DFT-r2SCAN run on Cs4(HSeO4)2(H3AsO4)(SeO4) [P2_1] finished: energy above hull (E_hull) = 0.0 meV/atom, atomisation energy per atom = 3.70 eV/atom, ρ = 3.73 g/cm³; vs measured: density = 3.782 g/cm³ (directly measured)
r²SCAN+rVV10 run on AgGaGeSe4 [I-4] finished: energy above hull (E_hull) = 8 meV/atom, atomisation energy per atom = 3.44 eV/atom, ρ = 5.29 g/cm³; vs measured: AgGaGeSe4 (tetragonal, I-42d): density = 5.389 g/cm³ (calculated from X-ray cell)
r²SCAN+rVV10 run on RbBiCuBr6 [P1] finished: energy above hull (E_hull) = 57 meV/atom, atomisation energy per atom = 2.74 eV/atom, ρ = 4.44 g/cm³, E_form (SOC) = -0.874 eV/atom
DFT-r2SCAN run on NaPd(SO4)2 [C2/m] finished: energy above hull (E_hull) = 2 meV/atom, atomisation energy per atom = 4.15 eV/atom, ρ = 3.52 g/cm³